Q: What does r²SCAN give for Cu$_2$FeLa$_6$ (space group P2$_1$/c)?
A: The hull distance is 127 meV/atom, the atomisation energy per atom is 3.95 eV per atom, the total DOS at the Fermi energy is 1.03 per eV per atom, the bare linear specific-heat coefficient γ$_b$ is 21.96 mJ/(mol K²) and the theoretical density is 6.28 g/cm³.

Q: What does r²SCAN give for Pt$_3$Y$_4$Zn (space group Pmm2)?
A: The hull distance is 0.0 meV/atom, the atomisation energy per atom is 5.49 eV per atom, the total DOS at the Fermi energy is 0.57 per eV per atom, the bare linear specific-heat coefficient γ$_b$ is 10.72 mJ/(mol K²), the theoretical density is 9.32 g/cm³ and the formation energy E$_f$ calculated with spin–orbit coupling (SOC) is -1.099 eV per atom.

Task: estimate the r²SCAN result for V2CoIr2CuAl2 (space group P-4m2).
Answer: hull distance 55 meV/atom, atomisation energy per atom 5.51 eV per atom, total DOS at the Fermi energy 0.28 per eV per atom, bare linear specific-heat coefficient γ$_b$ 5.20 mJ/(mol K²), theoretical density 10.49 g/cm³ and formation energy E$_f$ calculated with spin–orbit coupling (SOC) -0.580 eV per atom

Task: estimate the r²SCAN result for Pd$_4$Pt$_{15}$Rh (space group P4/mmm).
Answer: hull distance 3 meV/atom, atomisation energy per atom 5.38 eV per atom, total DOS at the Fermi energy 1.51 per eV per atom, bare linear specific-heat coefficient γ$_b$ 71.2 mJ/(mol K²), theoretical density 18.94 g/cm³ and formation energy E$_f$ calculated with spin–orbit coupling (SOC) -0.033 eV per atom

Q: What does r²SCAN give for OZr$_2$ (space group P$\bar{3}$1m)?
A: The hull distance is 0.0 meV/atom, the atomisation energy per atom is 6.73 eV per atom, the total DOS at the Fermi energy is 0.33 per eV per atom, the bare linear specific-heat coefficient γ$_b$ is 2.37 mJ/(mol K²) and the theoretical density is 6.91 g/cm³.

Q: What does r²SCAN give for In$_7$Mg$_5$Sr (space group Imm2)?
A: The hull distance is 38 meV/atom, the atomisation energy per atom is 2.30 eV per atom, the total DOS at the Fermi energy is 0.35 per eV per atom, the bare linear specific-heat coefficient γ$_b$ is 10.5 mJ/(mol K²) and the theoretical density is 5.20 g/cm³.

Q: What does r²SCAN give for GaSiTi$_4$ (space group P4/mcc)?
A: The hull distance is 49 meV/atom, the atomisation energy per atom is 4.91 eV per atom, the total DOS at the Fermi energy is 0.72 per eV per atom, the bare linear specific-heat coefficient γ$_b$ is 10.20 mJ/(mol K²) and the theoretical density is 5.03 g/cm³.

Q: What does r²SCAN give for Au$_3$Ca$_2$In$_4$ (space group Pnma)?
A: The hull distance is 0.0 meV/atom, the atomisation energy per atom is 3.30 eV per atom, the total DOS at the Fermi energy is 0.40 per eV per atom, the bare linear specific-heat coefficient γ$_b$ is 8.55 mJ/(mol K²), the theoretical density is 8.90 g/cm³ and the formation energy E$_f$ calculated with spin–orbit coupling (SOC) is -0.642 eV per atom.

Q: What does r²SCAN give for CuNTi$_3$ (space group Pm$\bar{3}$m)?
A: The hull distance is 47 meV/atom, the atomisation energy per atom is 5.44 eV per atom, the total DOS at the Fermi energy is 0.60 per eV per atom, the bare linear specific-heat coefficient γ$_b$ is 7.00 mJ/(mol K²) and the theoretical density is 5.49 g/cm³.

Q: What does r²SCAN give for Y2NiRhAl4 (space group Amm2)?
A: The hull distance is 7 meV/atom, the atomisation energy per atom is 4.87 eV per atom, the total DOS at the Fermi energy is 0.57 per eV per atom, the bare linear specific-heat coefficient γ$_b$ is 10.64 mJ/(mol K²) and the theoretical density is 5.07 g/cm³.

Task: estimate the r²SCAN result for Sc3Co2In4 (space group P-6).
Answer: hull distance 14 meV/atom, atomisation energy per atom 3.86 eV per atom, total DOS at the Fermi energy 0.42 per eV per atom, bare linear specific-heat coefficient γ$_b$ 8.91 mJ/(mol K²) and theoretical density 6.86 g/cm³

Q: What does r²SCAN give for BPdTi (space group Cmcm)?
A: The hull distance is 75 meV/atom, the atomisation energy per atom is 5.80 eV per atom, the total DOS at the Fermi energy is 0.46 per eV per atom, the bare linear specific-heat coefficient γ$_b$ is 3.24 mJ/(mol K²) and the theoretical density is 7.68 g/cm³.

Q: What does r²SCAN give for Cs$_2$SbTl$_3$ (space group C2/c)?
A: The hull distance is 24 meV/atom, the atomisation energy per atom is 1.99 eV per atom, the total DOS at the Fermi energy is 0.36 per eV per atom, the bare linear specific-heat coefficient γ$_b$ is 5.10 mJ/(mol K²), the theoretical density is 6.31 g/cm³ and the formation energy E$_f$ calculated with spin–orbit coupling (SOC) is -0.326 eV per atom.

Q: What does r²SCAN give for Ga$_2$NiV (space group P4/mmm)?
A: The hull distance is 40 meV/atom, the atomisation energy per atom is 4.08 eV per atom, the total DOS at the Fermi energy is 0.33 per eV per atom, the bare linear specific-heat coefficient γ$_b$ is 3.12 mJ/(mol K²) and the theoretical density is 7.93 g/cm³.

Q: What does r²SCAN give for Ag2SnSb (space group C2/m)?
A: The hull distance is 155 meV/atom, the atomisation energy per atom is 2.74 eV per atom, the total DOS at the Fermi energy is 0.31 per eV per atom, the bare linear specific-heat coefficient γ$_b$ is 2.96 mJ/(mol K²), the theoretical density is 8.29 g/cm³ and the formation energy E$_f$ calculated with spin–orbit coupling (SOC) is 0.148 eV per atom.

Task: estimate the r²SCAN result for As$_2$Ni$_4$Zr (space group P4$_2$/mnm).
Answer: hull distance 0.0 meV/atom, atomisation energy per atom 4.86 eV per atom, total DOS at the Fermi energy 0.74 per eV per atom, bare linear specific-heat coefficient γ$_b$ 12.18 mJ/(mol K²) and theoretical density 8.58 g/cm³